DFT results

LiAgGaAlO₄ (#7) / r2SCAN+rVV10 / magnetic moment 0.00 μB per formula unit
FrW2O6 (I41/amd) / r2SCAN+U / net moment 1.00 μB/formula unit
MgSb₂Se₄ (#36) / r2SCAN+rVV10 / magnetic moment 0.00 μB per formula unit
SrCuCo₂F₈ (#65) / DFT (PBEsol) (remark: other calculations of this phase find no net moment) / total magnetic moment per formula unit 7.00 μB